Calculated properties

| Crystal | Symmetry | Method | Remark | Result |
|---|---|---|---|---|
| intermetallic ScNiGa | P-62m | BEEF-vdW | - | unit cell volume (Z = 3) 142.9 Å³ |
| barium digermanate (BaGe2O5) | C2/m | PBEsol | - | unit cell volume (Z = 6) 591.5 Å³ |
| Ca2CuTeO6 | P21/c | r2SCAN | - | unit cell volume 235.0 Å³; number of atoms in the cell 20; volume per atom 11.75 Å³ |
| VRh3 | Pm-3m | r2SCAN | - | unit cell volume 53.96 Å³; number of atoms in the cell 4 |
| cubic SrTiO3 | Pm-3m | RPBE | - | unit cell volume 62.37 Å³; number of formula units Z 1; volume per atom 12.47 Å³ |
| intermetallic Fe5Al8 | R-3m | r2SCAN | - | unit cell volume (hexagonal axes, 39 atoms) 501.9 Å³ |
| La2Rh2Cu | Immm | r2SCAN | - | unit cell volume 212.2 Å³; number of formula units Z 2; volume per atom 21.22 Å³ |
| ordered CdS0.25Te0.75 | P3m1 | PBEsol | - | unit cell volume (8 atoms) 254.8 Å³ |
| BeGeN2 | P21 | HSE06 | - | unit cell volume 218.9 Å³; number of atoms in the cell 24; volume per atom 9.120 Å³ |
| CdGaAlSiP4 | I-4 | r2SCAN | - | unit cell volume 333.3 Å³; number of formula units Z 2 |
| Be3ZnS3Se | R3m | PBEsol | - | unit cell volume (hexagonal axes) 386.1 Å³; number of formula units Z 3 |
| SrW2O6 | C2/m | PBEsol | - | unit cell volume 251.0 Å³; number of formula units Z 2 |
| calcium silver gold germanide CaAg2Au4Ge | R-3m | r2SCAN | - | unit cell volume (hexagonal axes, Z = 3) 453.1 Å³ |
| scandium rhodium platinum germanide Sc2RhPtGe2 | Pnma | r2SCAN | - | unit cell volume (24 atoms) 413.3 Å³ |
| Zn6As3P | R-3m | LDA | - | unit cell volume (hexagonal axes) 569.5 Å³; number of formula units Z 3; volume per atom 18.98 Å³ |
| CsTlTaSI5 | Imm2 | rMS-RPBEl | doubtful: it relaxed to a cell whose proportions differ from the given one's by over 8% | unit cell volume 977.9 Å³; number of formula units Z 2 |
| BaNi2Si2 | Cmcm | r2SCAN | - | unit cell volume (20 atoms) 394.6 Å³; volume per atom 19.73 Å³ |
| yttrium platinum silicide YPt2Si2 | I4/mmm | r2SCAN+rVV10 | - | unit cell volume (Z = 2) 169.4 Å³ |
| C24H32N4O6 | P-1 | r2SCAN+rVV10 | - | unit cell volume 541.2 Å³; number of atoms in the cell 66 |
| intermetallic Rh2Pd5Pt5 | C2/m | r2SCAN | - | unit cell volume 359.0 Å³; number of formula units Z 2 |
| intermetallic Au6CdZn3 | P21/m | r2SCAN | - | unit cell volume 333.0 Å³; number of formula units Z 2 |
| potassium scandium telluride K3ScTe3 | C2/m | r2SCAN+rVV10 | - | unit cell volume 1146 Å³; number of formula units Z 4 |
| manganese vanadium sulfide MnVS3 | C2/m | LDA | - | unit cell volume 343.9 Å³; number of atoms in the cell 20; volume per atom 17.20 Å³ |
| AlSbO3S | P-1 | r2SCAN+rVV10 | - | unit cell volume 1176 Å³; number of atoms in the cell 72 |
| PtH | Fm-3m | PBEsol | - | unit cell volume 71.24 Å³; number of atoms in the cell 8 |
| intermetallic Y6Pt3AlGa2 | C2 | PET-OMat-S (machine-learned potential) | - | unit cell volume (24 atoms) 556.7 Å³ |
| Au2Ga2SSe3 | P3m1 | PBE+D3(BJ) | - | unit cell volume 193.7 Å³; number of atoms in the cell 8; volume per atom 24.22 Å³ |
| ZrNb3In2C2 | P3m1 | r2SCAN | - | unit cell volume (Z = 1) 130.9 Å³ |
| ordered Ga0.2Al0.8P | Imm2 | MACE-MPA-0+D3(BJ) (machine-learned potential) | - | unit cell volume 403.4 Å³; number of atoms in the cell 20 |
| NaMoSbO4F2 | P-421m | r2SCAN+rVV10 | - | unit cell volume (18 atoms) 248.0 Å³ |
| CdZn4SSe4 | R3m | r2SCAN+rVV10 | - | unit cell volume (hexagonal axes) 686.9 Å³; number of atoms in the cell 30; volume per atom 22.90 Å³ |
| lead tantalum selenide PbTaSe2 | P-6m2 | MS2 | - | unit cell volume (4 atoms) 95.64 Å³ |